formula; symmetry; system; method; wavenumber below which modes carry 50% of the heat in a polycrystal with 100 nm grains [cm^-1]; wavenumber below which modes carry 90% of the heat in a polycrystal with 100 nm grains [cm^-1]
MnGaMoO6; #102; for T = 600 K; r2SCAN+U; 115; 270
trirutile Cr2TeO6; -; for T = 600 K; r2SCAN+U; 133; 323
Sr3In2P4; Pnnm; at 300 K; r2SCAN+rVV10; 58; 131
Pr2O2S; #164; for T = 300 K; DFT (r2SCAN); 88; 175
K2NaAlO3; #67; for T = 300 K; DFT (r2SCAN); 94; 397
O1-NiO2; -; for T = 300 K; r2SCAN+U+rVV10; 204; 384
Cu2FeAlO4; P-3m1; at 300 K; r2SCAN+U; 155; 364
alpha-VO(TeO3); P21/c; at 300 K; r2SCAN+U; 74; 240